DFT results

When Cu2MnTiS4 in Fmm2 is calculated with r2SCAN, the magnetic moment is 0.00 μB per formula unit.
When FeSbO4 in Cmmm is calculated with r2SCAN, the magnetic moment is 0.00 μB per formula unit.
When Fe2Pd9Au in P4/mmm is calculated with r2SCAN, the magnetic moment is 9.67 μB per formula unit.
When Ir3Co4Ag in Cm is calculated with PBEsol (remark: another spin order may be lower), the magnetic moment is 7.16 μB per formula unit.
When tetragonal SiS2 in I-42d is calculated with r2SCANh, the magnetic moment is 0.00 μB per formula unit.
We ran r2SCAN on SrYGaTe4 in P4_122 and found that its magnetic moment is 0.00 μB per formula unit.
We ran MS1 on Hf2TaNbCr2N6 in C2 (remark: another spin order may be lower) and found that its magnetic moment is 4.57 μB per formula unit.
When TlCrTeO6 in P-31c is calculated with r2SCAN, the magnetic moment is 0.00 μB per formula unit.
When NaCa2Ir2O7 in Cmc2_1 is calculated with r2SCAN+rVV10 (remark: the magnetic order is undecided), the magnetic moment is 3.0 μB per formula unit.
When TaVPt6 in Cmmm is calculated with r2SCAN+D3(BJ) (remark: another spin order may be lower), the magnetic moment is 1.23 μB per formula unit.
We ran r2SCAN on Ti3Tc in Immm and found that its magnetic moment is 0.00 μB per formula unit.
When MgZr12Al3 in P4/mmm is calculated with r2SCAN, the magnetic moment is 0.00 μB per formula unit.